Calculated properties

crystal  space group  system  functional  remark  result
C₆H₄Cl₂N₂NiO  #13  evaluated at temperature T = 300 K  r²SCAN+rVV10  -  force from third-order IFCs as % of that from second-order IFCs at classical thermal displacements 11
Mg₂TeS  #122  evaluated at temperature T = 300 K  r²SCAN+rVV10  -  lattice thermal conductivity along the a axis 8.5 W/(m K); phonon thermal conductivity along b 8.5 W/(m K); κL along c 8.2 W/(m K)
ScMoGe  #129  -  DFT (r2SCAN)  -  unscreened free-electron (Drude) plasma energy 4.13 eV; minimum Drude plasma frequency over polarization directions 3.32 eV; lowest-energy plasmon 18.17 eV; Q_LSP (−ε′/ε″) at 633 nm 0.12; fraction of incident sunlight absorbed by an opaque specimen 41 %; daylight transmittance of a 10 nm film 23 %
ZrTi2Rh2In3  Amm2  -  DFT (r2SCAN)  -  K0 131 GPa
Fe₃Al₂Ge  #194  -  DFT (r2SCAN)  -  ρλ figure of merit along the worst transport axis 33.8 ×10⁻¹⁶ Ω m²
Mg₇Au₂Ga  #156  -  DFT (r2SCAN)  -  K0 57 GPa
Sr4Zn  Pm-3m  on the lattice of Sr4Ag  WC  -  lowest zone-center optical phonon frequency (negative if imaginary) 32.15 cm^-1
antiperovskite Sr₃PbO  -  -  r²SCAN+rVV10  -  intensity reflection coefficient at 450 nm 38 %; intensity reflection coefficient at 550 nm 35 %; intensity reflection coefficient at 633 nm 35 %; intensity reflection coefficient at 650 nm 35 %
Ca₃MgO  #221  -  DFT (r2SCAN)  -  K0 44 GPa
Ca7H12Cl2  P-6  -  DFT (r2SCAN)  -  ordinary refractive index 1.990; nc 1.965
DyCu₃Ga₂  #191  -  DFT (r2SCAN)  -  ρλ figure of merit along the worst transport axis 12.5 ×10⁻¹⁶ Ω m²
C₉H₁₂N₄O  #2  -  r²SCAN+rVV10  -  conduction-band density-of-states effective mass 5.1 m_0; NC (300 K) 2.9e+20 cm^-3; energy of the next conduction band above the lowest one 0.00 eV; valence-band hole effective mass 6.4 m_0; effective hole mass for density of states calculations 7.6 m_0; VB effective density of states at 300 K 5.2e+20 cm^-3
NASICON-type lithium indium phosphate  #148  hole carriers  HSE06+SOC  The holes are so heavy that they may hop rather than move in bands, which the calculation assumes  Seebeck coefficient (1e+18 cm⁻³ doping, 900 K) 848 μV K⁻¹; Seebeck coefficient (1e+19 cm⁻³ doping, 900 K) 650 μV K⁻¹; Seebeck coefficient (1e+20 cm⁻³ doping, 900 K) 452 μV K⁻¹; Seebeck coefficient (1e+21 cm⁻³ doping, 900 K) 254 μV K⁻¹
GaP(110)–NbPt₂ interface  -  -  r²SCAN with HSE06 band edges  this method failed its lab check  electron barrier height 1.26 eV; hole barrier height 0.97 eV
PtIn4  P4/mmm  -  DFT (r2SCAN)  -  Pt-5d N(EF) per eV per Pt atom 0.24; In-5s N(EF) per eV per In atom 0.063; In-5p N(EF) per eV per In atom 0.39
CaPdAs  P63/mmc  -  DFT (r2SCAN)  -  4d-projected electron count per Pd site in the occupied bands 9.4; mean energy of the filled palladium 4d states measured from the Fermi level -2.96 eV; 4s-projected electron count per As site in the occupied bands 1.7; mean energy of the filled arsenic 4s states measured from the Fermi level -10.98 eV; 4p-projected electron count per As site in the occupied bands 4.2; mean energy of the filled arsenic 4p states measured from the Fermi level -2.69 eV
LuNiPb  #189  -  DFT (r2SCAN)  has imaginary modes  frequency of the most unstable phonon mode -20 cm^-1; frequency of the highest phonon mode 192 cm^-1
Sc3CS2  Immm  -  DFT (r2SCAN)  -  Sc-3d N(EF) per eV per Sc atom 0.48; C-2p N(EF) per eV per C atom 0.064; S-3p N(EF) per eV per S atom 0.047
KPbGeBr₅  #15  -  r²SCAN+rVV10  -  3p-projected electron count per K site in the occupied bands 6.0; K 3p-band center vs. VBM (occupied states) -12.65 eV; 6s-projected electron count per Pb site in the occupied bands 2.0; Pb 6s-band center vs. VBM (occupied states) -6.69 eV; 6p-projected electron count per Pb site in the occupied bands 1.4; 4s-projected electron count per Ge site in the occupied bands 1.9
PbGe(PO₄)₂  #15  -  DFT (r2SCAN)  -  me* 0.58 m_0
Tl₂Ag₂GeTe₄  #42  -  r²SCAN+rVV10  -  effective electron mass in the a direction 0.21 m_0; electron mass parallel to the c-axis 0.21 m_0; electron effective mass along b 0.23 m_0
Zr3C2Bi  P63/mmc  -  Eliashberg theory (on r²SCAN's linear response, with PBEsol's spin-orbit correction)  -  r2SCAN electronic specific heat coefficient γ, including any spin-orbit correction 6.23 mJ/(mol K²); Tc (anisotropic Eliashberg, r2SCAN, any SOC correction included) 0.7 K; λep (r2SCAN, with any SOC correction) 0.42; Tc (iso. Eliashberg, r2SCAN, incl. any SOC correction) 0.4 K; defect-free London length λL calculated with r2SCAN, including the spin-orbit correction if any 49 nm; coherence length ξ of the defect-free superconductor from r2SCAN, with any correction for spin-orbit interaction 1630 nm
SrW₄O₁₂  #229  -  DFT (r2SCAN)  -  phonon MFP at 50% of cumulative κL at 300 K from the Boltzmann transport equation with r2SCAN 34.7 nm; r2SCAN BTE 4ph share of heat-carrying phonon scattering at T = 300 K 8.3 %
Ag₂CdSiSe₂S₂  #5  vacant Se site  hybrid DFT (HSE06)  -  charge-state transition level (0/+2) referenced to the VBM 0.65 eV; charge-state transition level (0/+2) under the CBM 1.06 eV